Calculated properties

Formula & Space group & Functional & Result \\
\hline
C$_{2}$La & C2/c & r2SCAN & volume of the conventional unit cell 207.3 Å³; number of atoms in the cell 12 \\
WMo2N6 & Pm & r2SCAN & volume of the unit cell 728.9 Å³; number of formula units Z 7 \\